First-principles data

1. Nb8Mn [I4/mmm, tetragonal]: r2SCAN+rVV10 cell volume V (18 atoms) 306.3 Å³, volume per atom 17.02 Å³
2. cobalt phosphosulfide [Pmn2_1, orthorhombic]: DFT-PBEsol volume of the conventional unit cell 78.25 Å³, number of formula units Z 2, volume per atom 13.04 Å³
3. YRhPdGe2 [P4/nmm, tetragonal]: DFT-r2SCAN conventional cell volume (10 atoms) 178.8 Å³
4. La3Ag8Zn3 [C2/m, monoclinic]: DFT-r2SCAN unit cell volume (28 atoms) 593.3 Å³
5. In5N2Sb3 [I-4m2, tetragonal]: SevenNet-0 (machine-learned potential) (remark: doubtful: it relaxed to a cell whose proportions differ from the given one's by over 8%) volume of the conventional unit cell 537.4 Å³, number of atoms in the cell 20
6. Cs3CoBr5 [Pnma]: r2SCAN+U+rVV10 cell volume 1374 Å³, number of atoms in the cell 36
7. Hf2CS MAX phase: DFT-PBEsol unit cell volume (Z = 2) 115.8 Å³
8. Cs2TlFeO4 [C222_1, orthorhombic]: DFT-r2SCAN volume of the conventional unit cell (Z = 4) 664.6 Å³
9. W2MoN5 [Cm, monoclinic]: DFT-r2SCAN volume of the unit cell 986.9 Å³, number of formula units Z 12
10. Na2Cu2CrTe4 [C2/m, monoclinic]: DFT-r2SCAN cell volume V 442.4 Å³, number of formula units Z 2
11. Ag2LiAsTeSe3 [P1, triclinic]: HISS+SOC unit-cell volume (Z = 1) 210.9 Å³
12. SiSbSe3 [R-3, rhombohedral]: r2SCAN+D3(BJ) cell volume V (hexagonal axes) 790.3 Å³, number of formula units Z 6
13. KO3Br [P2_1/m, monoclinic]: DFT-PBEsol unit cell volume (10 atoms) 183.9 Å³, volume per atom 18.39 Å³
14. SiGe [Cm, monoclinic]: DFT (LDA) conventional cell volume 337.6 Å³, number of formula units Z 8, volume per atom 21.10 Å³
15. carbon dioxide [R-3m, rhombohedral]: DFT (LDA) unit-cell volume (hexagonal axes, 9 atoms) 111.4 Å³
16. Y8O3N3 [C222, orthorhombic]: MACE-MPA-0 (machine-learned potential) unit cell volume (28 atoms) 468.3 Å³, volume per atom 16.73 Å³